First-principles data

| Formula | Space group | Functional | Result |
|---|---|---|---|
| Pb$_{3}$CdSe$_{4}$ | No. 12 | GFN1-xTB (tight binding) | volume of the unit cell (Z = 2) 409.6 Å³ |
| LiTi2S4 | Fd-3m | PBE | volume of the unit cell (56 atoms) 1050 Å³ |
| Mn$_{2}$CoNiP$_{2}$ | No. 31 | MACE-MPA-0 (machine-learned potential) | volume of the unit cell (12 atoms) 135.9 Å³ |
| WTiIr$_{2}$Co$_{4}$ | No. 38 | PBEsol | volume of the unit cell 196.3 Å³; number of formula units Z 2 |
| Mg2Zn2Se3Te | P3m1 | PBEsol | volume of the unit cell 205.5 Å³; number of formula units Z 1 |
| GeAs$_{4}$Se$_{8}$ | No. 216 | r2SCAN+rVV10 | volume of the unit cell (Z = 4) 1322 Å³; volume per atom 25.42 Å³ |
| MoRuAu | No. 107 | OFR2 | volume of the unit cell 92.85 Å³; number of formula units Z 2; volume per atom 15.47 Å³ |
| BaGe$_{2}$F$_{6}$ | No. 15 | r2SCAN | volume of the unit cell 597.6 Å³; number of formula units Z 4; volume per atom 16.60 Å³ |
| Hf3AuN | Cmcm | r2SCAN | volume of the unit cell (Z = 4) 335.6 Å³ |
| ZnAsInS$_{4}$ | No. 74 | PET-MAD-S 1.6+D3(BJ) (machine-learned potential) | volume of the unit cell 579.1 Å³; number of atoms in the cell 28; volume per atom 20.68 Å³ |
| HfTe$_{2}$ | No. 227 | r2SCAN | volume of the unit cell 1537 Å³; number of formula units Z 16 |
| Sn$_{5}$Ge$_{6}$C | No. 6 | r2SCAN | volume of the unit cell (12 atoms) 304.9 Å³ |
| TaVSbTe$_{6}$ | No. 1 | r2SCAN+rVV10 | volume of the unit cell 2124 Å³; number of formula units Z 8 |
| SnZrI$_{4}$Cl$_{2}$ | No. 2 | CAM-B3LYP | volume of the unit cell (Z = 1) 323.9 Å³; volume per atom 40.48 Å³ |
| ZrGa$_{2}$Ge | No. 123 | PBEsol | volume of the unit cell (4 atoms) 68.44 Å³; volume per atom 17.11 Å³ |
| CaAg$_{2}$Sn$_{2}$ | No. 69 | PET-MAD-S 1.6 (machine-learned potential) | volume of the unit cell 490.7 Å³; number of formula units Z 4 |